Calculated properties

- rhombohedral TaHTe2 in R3m, #160: hybrid DFT (HSE06) theoretical energy gap 1.8 eV
- hexagonal Nb2CN in P6_3/mmc, #194, (11-20) face, 4.7 Å thick film: DFT (r2SCAN) WF 3.8 eV
- monoclinic NaPdCl4 in P2_1/c, #14: r2SCAN+rVV10 shifted to the HSE06 gap theoretical absorption onset relative to the band gap 0.02 eV, direct absorption onset at α = 10 μm⁻¹ 2.09 eV, ideal PCE at 0.5 μm absorber thickness (direct transitions only) 21.7 %
- rhombohedral BaSb2O4 in R-3m, #166: optB88-vdW m_e* 2.61 mₑ
- monoclinic BiAsSe3 in P2_1/m, #11: HSE06 with spin–orbit coupling intrinsic Seebeck coefficient along the direction of highest electrical conductivity at 600 K -276 uV/K, intrinsic Seebeck coefficient along the direction of highest electrical conductivity at 900 K -139 uV/K, thermopower S at 600 K (undoped, direction of second-highest electrical conductivity) 61 uV/K, thermopower S at 900 K (undoped, direction of second-highest electrical conductivity) 30 uV/K, undoped Seebeck coefficient along the third-best conducting direction at 600 K -40 uV/K
- tetragonal ZrMoSi in I4/mmm, #139: DFT (r2SCAN) density of states at the Fermi energy 0.47 per eV per atom
- RbCrSnCl6 in P312: r2SCAN+U+rVV10 effective hole mass parallel to the ab plane 41 mₑ, hole mass parallel to the c-axis 46 mₑ
- hexagonal Zr5AlSb3 in P6_3/mcm, #193: the Boltzmann equation for a metal (r2SCAN, scaled by Ziman's formula, with PBEsol's spin-orbit correction) phonon-limited resistivity at 77 K from the Ziman formula (r2SCAN, including any spin-orbit correction) 10.89 μΩ-cm
- Au5In in R32: DFT (r2SCAN) unscreened Drude plasma frequency ħω_p 7.73 eV, minimum principal-axis bare plasma energy ħω_p,min 7.58 eV, plasmonic FOM (−Re ε/Im ε) at 633 nm 2.4, total solar absorptance of an opaque surface 21 %, T_lum (film thickness 10 nm) 43 %, spectral width of the hyperbolic regime 0.00 eV
- orthorhombic BaY2NiO5 in Immm, #71, (100) face, 3.7 Å thick film: DFT (r2SCAN) (remark: not the ground state) surface ionisation energy 4.0 eV
- monoclinic NbMoO5F in Pm, #6: r2SCAN+rVV10 mean atomic volume 12 Å^3/atom
- Cs4CdP2 in R-3m: r2SCAN+rVV10 nearest-neighbour bond length d(Cd–P) 2.39 angstrom, nearest-neighbour bond length d(Cs–P) 3.48 angstrom
- defect chalcopyrite HgGa2S4 in I-4, on the r2SCAN structure: LC-ωPBE theoretical energy gap 7.5 eV [lab value: band gap 2.84 eV (300 K, same data interpreted as direct gap, unpolarized, optical measurements)]
- CuAg3Zn12 in P4/mmm: DFT (r2SCAN) interband imaginary permittivity ε″ at 0.5 eV 38, interband imaginary permittivity ε″ at 0.75 eV 11, interband imaginary permittivity ε″ at 1 eV 29, interband imaginary permittivity ε″ at 1.25 eV 35, interband imaginary permittivity ε″ at 1.5 eV 30, interband imaginary permittivity ε″ at 2 eV 20
- tetragonal ThOSe in P4/nmm, #129, F_O: r2SCAN with HSE06 band edges (remark: Its formation energy is below zero at every Fermi level, so either the crystal takes up this defect in bulk, or a competing phase that would limit it isn't listed) (+/0) thermodynamic transition level above the valence band edge 1.60 eV, (+/0) thermodynamic transition level below the conduction band edge 0.01 eV
- rhombohedral KNa2BiBr6 in R3, #146, -0.8% isotropic strain within the (0001) plane: hybrid DFT (HSE06) ε_zz (z normal to the (0001) plane) 0.817 %
- monoclinic Zn2Sn2Sb3P in C2, #5, (001) face, half a layer of Sb termination above Zn, from the bulk band edges: r2SCAN+rVV10 conduction band minimum below the vacuum level 4.0 eV
- triclinic Na2CaP2O7 in P-1, #2, neutral V_Na (6-fold site), calculated in a cell of 48 atoms: HISS theoretical largest E_g near the Fermi energy 7.290 eV, theoretical energy gap between occupied and unoccupied states 0.129 eV, net spin magnetization integrated over the cell 1 Bohr magnetons, maximum site-projected spin moment 0.318 Bohr magnetons
- orthorhombic ScCoGe in Pnma, #62: DFT (r2SCAN) ρλ figure of merit along the worst transport axis 58.6 ×10⁻¹⁶ Ω m²
- Zn2GaO2N in Cmc21: DFT (r2SCAN) r2SCAN Boltzmann-transport lattice thermal conductivity κ_l along the best-conducting direction at room temperature 39.97 W/mK
- Ag2ZnSiTe4 in I-4, Zn on Ag's site, site 2a at 0 0 0, in the growth that favours it most: r2SCAN+rVV10 with HSE06 band edges (remark: further charges may be stable) defect formation enthalpy with the Fermi energy at midgap 0.76 eV
- monoclinic Co2P3O10 in P2_1/m, #11: r2SCAN+U shifted to the HSE06 gap theoretical absorption onset relative to the band gap 0.00 eV, direct absorption onset at α = 10 μm⁻¹ 0.80 eV, coefficient of direct absorption for 589 nm light 4.9 per μm, ideal PCE at 0.5 μm absorber thickness (direct transitions only) 25.7 %
- tetragonal AgGa2Sn2 in P4/mbm, #127: DFT (r2SCAN) electric field gradient V_zz at Sn 7.95 ×10²¹ V/m², η of the EFG at Sn 0.06
- Ta3Te2Se4 in P3m1: r2SCAN+rVV10 nearest-neighbour bond length d(Ta–Se) 2.61 angstrom, nearest-neighbour bond length d(Ta–Te) 2.77 angstrom
- tetragonal Ag2Au in I4/mmm, #139, +2% isotropic strain within the (001) plane: EAM (force field) min. optical phonon freq. at Γ (imag. as negative) 87.34 cm^-1
- LiCd3Co4Mn8S16 in P-4m2: DFT (r2SCAN) largest atomic magnetic moment 4.11 Bohr magnetons, saturation magnetization 0.47 T, spin polarization ratio at the Fermi energy (absolute value) 100 %, energy of the lowest non-ferromagnetic order relative to the ferromagnetic state -157 meV per magnetic atom
- orthorhombic Mg4Sn3 in Immm, #71, under 2 GPa: r2SCAN+SOC theoretical energy gap 0.0 eV
- K2AgUCl8 in P2/m: r2SCAN+U theoretical minimum direct band gap 0.88 eV, theoretical band gap with SOC 0.70 eV
- triclinic In2O(PO4) in P-1, #2, (01-1) face, O termination above O: DFT (r2SCAN) surface relaxation Δz of the outer O atoms (relative to the slab center, outward positive) -0.57 angstrom
- orthorhombic HfZnGaAl in Pmmm, #47: DFT (r2SCAN) temperature coefficient of resistivity at room temperature 0.37 % per K, electrical resistivity at 77 K 1.0 μΩ-cm, 8 nm wire resistivity at room temperature along the best of three axes 26 μΩ-cm, 300 K current-weighted mean free path of conduction electrons 21 nm, Drude relaxation time at room temperature 19 fs, electron thermal conductivity k_e at room temperature (WF law) 100 W/mK
- hexagonal VCo4Pt in P6/mmm, #191: DFT (r2SCAN) optical reflectivity R at 450 nm 63 %, optical reflectivity R at 550 nm 61 %, optical reflectivity R at 633 nm 61 %, optical reflectivity R at 650 nm 61 %
- tetragonal SrMgPF in P4/nmm, #129: LDA (VWN) m_e* 0.45 mₑ